DFT results

At the r2SCAN meta-GGA level, Pr6Pd13Cd4 (No. 229) shows an imaginary part of the interband dielectric function at 3 eV of 11 and an imaginary part of the interband dielectric function at 5 eV of 6.5.
According to r2SCAN meta-GGA, WGaSi (Cmce) has a D_calc of 9.49 g cm⁻³, an energy relative to competing phases of 188 meV per atom, an E_coh of 5.17 eV atom⁻¹ and a N(EF) of 0.35 per eV per atom.
At the MACE-MPA-0 (machine-learned potential) level, SrCa4O5 (No. 12) shows a lowest Γ-point phonon frequency excluding acoustic modes (imaginary reported as negative) of 127.8 cm-1.
At the HSE06 hybrid DFT level, RaCoO3 (No. 194) shows a highest Co on-site moment magnitude within atom-centered spheres of 1.00 μ_B.
According to r2SCAN+rVV10, AlSiOxNy glass (Al:Si = 51:49, O:N = 78:22) (remark: a learned potential made the glass; this method failed its lab check; its conductivities tend to be low) has an AF thermal conductivity at 100 K of 0.489 W/m-K, an AF thermal conductivity at 150 K of 0.749 W/m-K, an AF thermal conductivity at 200 K of 0.943 W/m-K, an AF thermal conductivity at 250 K of 1.08 W/m-K, an AF thermal conductivity at 400 K of 1.33 W/m-K and an AF thermal conductivity at 500 K of 1.41 W/m-K.
According to r2SCAN meta-GGA, Al0.57Hf0.43O1.715 glass (remark: a learned potential made the glass) has a static k value of 13.909.
According to HSE06 hybrid DFT, Ta2AuSi (No. 123) (remark: doubtful: the cell is unstable against strain in DFT) has a C11 of 344.2 GPa, a C12 of 136.0 GPa, a C13 of 148.1 GPa, a C33 of 328.7 GPa and a C44 of 101.4 GPa.
At the r2SCAN meta-GGA level, La8Ir3Au3N (No. 166) shows an electric field gradient Vzz at N of 0.16 ×10²¹ V/m², a nitrogen electric field gradient (EFG) asymmetry parameter of 0.00, an abs(CQ) for N of 0.080 MHz and a frequency of the uppermost N NQR line of 0.060 MHz.